First-principles data

Q: What does r2SCAN+rVV10 give for a Fd-3m YRh2 (100)/Fd-3m La2Sn2O7 (100) stack?
A: The shortest distance across is 2.16 Å.

Task: estimate the r2SCAN+rVV10 result for an I4/mmm NbGa3 (001)/I4/mmm Ba3In2O6 (001) stack.
Answer: shortest distance across 1.84 Å and interface dipole 1.94 eV

Q: What does r2SCAN+rVV10 give for a Cmcm HfTe5 (021)/F-43m CdTe (110) stack?
A: The shortest distance across is 3.02 Å and the interface dipole is -0.31 eV.

Task: estimate the r2SCAN+rVV10 result for a Pm-3m NbIr3 (111)/P-3m1 CaMg2Bi2 (0001) stack.
Answer: shortest distance across 2.64 Å and interface dipole 2.39 eV

Q: What does r2SCAN+rVV10 give for a Fd-3m ZrW2 (110)/R-3c NdAlO3 (10-14) stack?
A: The shortest distance across is 1.95 Å and the interface dipole is 0.388 eV.

Task: estimate the r2SCAN+rVV10 result for an I-42d SiO2 (101)/I41/amd YPO4 (110) stack.
Answer: shortest distance across 1.69 Å

Q: What does r2SCAN+rVV10 give for a P-3m1 Ti2O (0001)/P63mc CdSe (0001)A stack?
A: The shortest distance across is 2.51 Å and the interface dipole is 0.92 eV.

Task: estimate the r2SCAN+rVV10 result for a P-43m Cu3VS4 (110)/Pna21 MgSiN2 (010) stack.
Answer: shortest distance across 1.87 Å

Q: What does r2SCAN+rVV10 give for Fd-3m Bi2Ru2O7(110) on P-4m2 AlInP2(100) [zincblende (110)]?
A: The shortest distance across is 1.65 Å and the interface dipole is -1.40 eV.

Q: What does r2SCAN+rVV10 give for a Fm-3m Ca (110)/Pnma YScO3 (001) stack, lattice match 2?
A: The shortest distance across is 2.22 Å and the interface dipole is 0.464 eV.

Q: What does r2SCAN+rVV10 give for a Pnma PtSi (011)/Pmc21 InGaN2 (110) [wurtzite (10-10)] stack?
A: The shortest distance across is 1.76 Å and the interface dipole is 0.96 eV.

Task: estimate the r2SCAN+rVV10 result for R-3c Ni3C(01-12) on Pnna BiNbO4(110).
Answer: shortest distance across 1.88 Å and interface dipole 0.02 eV